{"formula": "Tl3SbS3", "sg": "R3m", "xc": "r2SCAN+rVV10", "magnetic moment [μB per formula unit]": 0.00}
{"formula": "Zr5CuSn3", "sg": "P6_3/mcm", "xc": "r²SCAN", "total spin moment per formula unit [μB]": 0.00}